DFT results

- C10H8Br2CdN2 (space group #50): r2SCAN+rVV10 shifted to the HSE06 gap index of refraction for a-polarized light (589 nm) 2.04, refractive index along the b axis at 589 nm 1.96, refractive index for 589 nm light polarised parallel to the c-axis 1.68
- As1 Bi1 Ir1 (space group #14): r2SCAN+SOC (remark: The undoped crystal's own electrons and holes change the coefficient by 10 μV/K or more up to 10¹⁸ per cm³ at 300 K, up to 10²⁰ at 600 K and up to 10²⁰ at 900 K, and the second set's often at heavier doping and lower temperature too. Those values hang on the gap, and on giving electrons and holes the same relaxation time. r2SCAN usually makes a gap too narrow. HSE06 gives these bands a gap of 0.35 eV) electrical conductivity per relaxation time σ/τ of the undoped material at 300 K 0.14 ×10¹⁸ per Ω m s, electrical conductivity per relaxation time σ/τ of the undoped material at 600 K 1.6 ×10¹⁸ per Ω m s, electrical conductivity per relaxation time σ/τ of the undoped material at 900 K 4.8 ×10¹⁸ per Ω m s
- ordered Hf0.8Zr0.2Se2, 2D form: HISS+SOC calculated band gap Eg 1.48 eV
- C1 N2 Zn1 (space group #122), Mg substitutional on Zn (MgZn): r2SCAN with HSE06 band edges (remark: further charges may be stable) full width at half maximum of the emission band at 300 K for electron capture at charge +1 0.69 eV
- Ag1 F1 O9 W3 (space group #9): r2SCAN+SOC r2SCAN band gap with spin-orbit coupling 1.62 eV
- C8H9NO9Zn (space group P-1): r2SCAN+SOC SOC-induced valence-band spin splitting 0.00 meV, valence-band spin-splitting constant 0.00 eV Å, CB spin splitting 0.00 meV, conduction-band spin-splitting coefficient α 0.00 eV Å
- As2 La1 Ni2 (space group #164), using the SrNi2As2 cell parameters: PBEsol electronic DOS in a window of about ±0.2 eV centered on the Fermi energy 0.669 states/eV per atom, Drude plasma energy ħω_p averaged over directions 4.030 eV, ab-plane unscreened plasma frequency 4.058 eV, intraband plasma frequency ωp (E ∥ c) 3.975 eV, orientationally averaged ρλ figure of merit 14.01 10⁻¹⁶ Ω m², product of resistivity and electron mean free path in the ab plane 13.44 10⁻¹⁶ Ω m²
- ordered Cd0.5Hg0.5Te (space group #156), 2:2 superlattice: r2SCAN Hill shear modulus 13.49 GPa, Young's modulus (Voigt–Reuss–Hill average) 36.40 GPa, νH 0.349, longitudinal sound velocity vl (polycrystalline) 2.956 km s⁻¹, transverse wave speed cT in a polycrystalline solid 1.424 km s⁻¹, elastic-constant Debye temperature TD 145.1 K
- AgAlTeS (space group Cc), (11-1) surface, ending in S over Al, from the bulk band edges: r2SCAN+rVV10 valence band maximum below the vacuum level 5.74 eV
- Cu5 Hg1 Se4 Sn2 Te4 (space group #111): r2SCAN crystal density 6.27 g cm⁻³, energy relative to competing phases 21 meV atom⁻¹, cohesive energy (E_coh) 3.10 eV/atom, density of states at the Fermi level 0.30 per eV per atom
- Fe3 Ge1 Sn2 (space group #191): r2SCAN Fe 3d projected DOS at the Fermi level (states/eV per Fe atom) 0.48, Sn 5s projected DOS at the Fermi level (states/eV per Sn atom) 0.075, Sn 5p projected DOS at the Fermi level (states/eV per Sn atom) 0.20, Ge 4s projected DOS at the Fermi level (states/eV per Ge atom) 0.022, Ge 4p projected DOS at the Fermi level (states/eV per Ge atom) 0.52
- delafossite PdCoO2 (space group R-3m), +2.4% biaxial strain in the (0001) plane, other dimensions held: PBEsol wavenumber of the lowest-lying optical phonon at the Brillouin zone centre (negative if imaginary) 159.4 cm-1
- C1 Ti2 (space group #63): LDA electronic DOS in a window of about ±0.2 eV centered on the Fermi energy 0.513 states/eV per atom
- Cs2KCo(CN)6 (space group P21/c): r2SCAN shifted to the HSE06 gap long-wavelength index of refraction 1.57, electronic contribution to the dielectric constant 2.47, index of refraction n for 589 nm light 1.59, long-wavelength refractive-index anisotropy 0.006, Δn at 589 nm 0.006, Abbe no. 53
- V0.125Ge0.875O2 (space group #136), randomly substituted solid solution: HSE06 calculated band gap Eg 2.91 eV
- As5 Cs3 O9 (space group #157): r2SCAN (remark: has imaginary modes) most imaginary phonon frequency -34 cm-1, maximum phonon frequency 875 cm-1, frequency of the highest longitudinal optical (LO) mode at the Γ point 875 cm-1